Calculated properties

## sulvanite copper niobium sulfide (Cu3NbS4)
a learned potential, quasi-harmonic to first order, at constant pressure, without any electrons' part, on a structure that the potential relaxed and DFT didn't results
heat capacity at constant pressure at 300 K by a learned potential: 180.8 J/(mol K)

## La3FeO6 (space group Cmc21)
a learned potential, quasi-harmonic to first order, at constant pressure, without any electrons' part, on a structure that the potential relaxed and DFT didn't results
heat capacity at constant pressure at 300 K by a learned potential: 209 J/(mol K)

## MgNi2Sb (space group Fm-3m)
a learned potential, quasi-harmonic to first order, at constant pressure, on a structure that the potential relaxed and DFT didn't results
heat capacity at constant pressure at 300 K by a learned potential: 99.2 J/(mol K)

## HfB2O5 (space group #14)
a learned potential, quasi-harmonic to first order, at constant pressure, without any electrons' part, on a structure that the potential relaxed and DFT didn't results
heat capacity at constant pressure at 300 K by a learned potential: 108.8 J/(mol K)